PET-MAD-S 1.6 (machine-learned potential) predicts that MgSe$_2$Zn (No. 8) has a total-energy difference E − E(ordered Pmc21) of 5.852 meV per atom.